cesium rubidium silver fluoride Cs3Rb4AgF8 in C2/m by r2SCAN → calculated band gap 3.53 eV
rubidium potassium copper arsenide Rb2K3CuAs2 in P63/mmc by r2SCAN+rVV10 → formation energy -0.42 eV per atom
Hf3Zr2TiAu3Cu3 in Cmm2 by r2SCAN+rVV10 → calculated band gap 0.00 eV
cerium rhodium phosphide CeRh2P2 in P4/nmm, (100) face, outermost layer CeRh2P2, subsurface CeRh2P2 by r2SCAN → outer atoms move out from slab middle (Ce) -0.06 Å
cubic Pd13Te3 (100) on a tetragonal Ba2Nb5O9 (001) substrate by r2SCAN+rVV10 → work of separation 1.56 J/m², shortest distance across 2.20 Å, contact potential 2.69 eV
La2FeCuC in P4/mmm by r2SCAN → log moment slope with log volume 1.17, hydrostatic bulk modulus 78.1 GPa
Sc-Hf-In compound Sc2HfIn in P4/mmm by PET-OMat-S (machine-learned potential) → lowest optical phonon at the zone centre (negative if imaginary) 91.78 cm⁻¹
calcium vanadium oxide Ca2V2O7 in C2/m by r2SCAN → bulk modulus 79 GPa
C6H6N4Ni in Pbcn by HSE06 → calculated layer band gap 4.34 eV
cadmium beryllium telluride CdBeTe2 in Cm by r2SCAN+rVV10 and r2SCAN → strongest Raman line 56 cm-1, strongest Raman line percent of area 32, strongest Raman line efficiency 1200 ×10⁻⁹ per cm per sr, total Raman efficiency 3800 ×10⁻⁹ per cm per sr, mean electronic permittivity 7.35
indium tin sulfide In2SnS5 in P1 by PBEsol → calculated smallest direct gap 1.326 eV
Co-Pt-Ni compound Co4PtNi in P6/mmm, neutral Pt monovacancy, 36 atoms per supercell, pure elements as reference by PBEsol (remark: doubtful: a reported test of magnetic order or of stability may not show what is said of it) → formation energy 1.98 eV
Sr3Ga4Al2 in C2/m by r2SCAN → mean Bader basin volume (Sr) 20.3 Å³, mean Bader basin volume (Ga) 31.3 Å³, mean Bader basin volume (Al) 19.1 Å³
monolayer HfSe2 on Td-MoTe2 by r2SCAN+rVV10 → unrelaxed work of separation 0.252 J/m², spacing 3.421 Å, work function of the contact 4.618 eV, change of vacuum level on adding the sheet 0.383 eV
Cu2CoSeO6 in C2/c by r2SCAN+U → nearest neighbours (Se–O) 1.70 Å, nearest neighbours (Cu–O) 1.94 Å, nearest neighbours (Co–O) 2.03 Å
Mn(VO)2(PO4)2·4H2O in I4/m by r2SCAN+U → field gradient Vzz (Mn) 3.28 ×10²¹ V/m², field gradient's asymmetry (Mn) 0.00, quadrupole coupling size (Mn) 26.1 MHz, highest NQR line (Mn) 7.84 MHz, field gradient Vzz (V) 10.8 ×10²¹ V/m², field gradient's asymmetry (V) 0.00
Ba-Sr-Ca compound BaSr3Ca9 in Cc by r2SCAN → cohesive energy 1.95 eV/atom, density 2.02 g/cm³
magnesium boride MgB4 in Pnma by HSE06 + spin-orbit coupling → undoped Seebeck coefficient (a, 600 K) 572 μV/K, undoped Seebeck coefficient (a, 900 K) 399 μV/K, undoped Seebeck coefficient (b, 600 K) -403 μV/K, undoped Seebeck coefficient (b, 900 K) -290 μV/K, undoped Seebeck coefficient (c, 600 K) -52 μV/K, undoped Seebeck coefficient (c, 900 K) -32 μV/K
NbMn2 Laves phase by r2SCAN → bulk modulus 112 GPa
strontium lead nickel oxide Sr3PbNiO6 in R-3c by r2SCAN+U → field gradient Vzz (Ni) 0.82 ×10²¹ V/m², field gradient's asymmetry (Ni) 0.00, quadrupole coupling size (Ni) 3.20 MHz, highest NQR line (Ni) 1.60 MHz, field gradient Vzz (O) 6.91 ×10²¹ V/m², field gradient's asymmetry (O) 0.47
BN, H migration by the interstitial mechanism, hexagonal, charge -1 by r2SCAN (remark: this method missed its lab check) → migration barrier (within the (0 0 1) plane) 0.35 eV
CsNb(PO4)2 in C2/m by r2SCAN → net magnetic moment 0.00 μB per atom
Na4AgTeO6 in C2/c by r2SCAN → site moments (Ag) 0.41 μB
rutile SnO2, Co_i migration, q=+3 by HSE06 (remark: At the highest saddle the closed shell isn't the lowest electronic state; If the spin changes on the way, to 2 unpaired electrons, the barrier in r2SCAN could be as low as 1.11 eV; If the spin changes on the way, to 2 unpaired electrons, the barrier in HSE06 could be as low as 0.92 eV; If the spin changes on the way, to 4 unpaired electrons, the barrier in r2SCAN in the smaller cell could be as low as 1.18 eV) → migration barrier (along [0 0 1]) 2.21 eV